r2SCAN predicts that Ca4DyO(BO3)3 [Cm] has a bulk modulus B of 110 GPa.
r2SCAN+rVV10 gives Ca2PBr [#166] a bulk modulus B of 40 GPa.
RPBE predicts that BN [F-43m] has a bulk modulus B of 359 GPa. In experiments on it, the bulk modulus is 370 GPa (cubic).
PET-OMat-S (machine-learned potential) gives Ru2CuNiAl4 [P4mm] a bulk modulus B of 160 GPa.
r2SCAN predicts that Ca5YMg6 [Immm] has a bulk modulus B of 29 GPa.
r2SCAN gives PbS3O10 [Pbcn] a bulk modulus B of 28 GPa.
r2SCAN gives Ta5As4 [#87] a bulk modulus B of 138 GPa.
r2SCAN gives Y2Pd5Au5 [#12] a bulk modulus B of 139 GPa.
PBEsol predicts that Sc3YAl2N6 [#164] has a bulk modulus B of 213 GPa.
r2SCAN gives Ca2Sn3O8 [#12] a bulk modulus B of 125 GPa.
r2SCAN predicts that La4Ag3In [#166] has a bulk modulus B of 53 GPa.
r2SCAN gives NbMnRuAl [#216] a bulk modulus B of 162 GPa.
r2SCAN gives MnNi5S [P4/mmm] a bulk modulus B of 177 GPa.
PET-OMat-S (machine-learned potential) predicts that NaRhTe2 [#166] has a bulk modulus B of 31 GPa.
HSE06 gives Hf3MoRu2 [#123] a bulk modulus B of 197 GPa.
r2SCAN+U gives Ba2CaCoCr2F14 [C2/c] a bulk modulus B of 69 GPa.
r2SCAN predicts that Hf4InC2As [#187] has a bulk modulus B of 153 GPa.
PBEsol gives Ti3Te [#223] a bulk modulus B of 129 GPa.
r2SCAN gives BaRh2Ga2 [#70] a bulk modulus B of 81 GPa.
r2SCAN gives TaNiPd [#129] a bulk modulus B of 226 GPa.
r2SCAN predicts that Sr2Ca3Mg4 [#164] has a bulk modulus B of 22 GPa.
r2SCAN gives ordered Sc0.5Ga0.5N [#33] a bulk modulus B of 164 GPa.
r2SCAN predicts that NiSb3 [#204] has a bulk modulus B of 80 GPa.
PBEsol predicts that Sc2CdGa2 [#127] has a bulk modulus B of 83 GPa.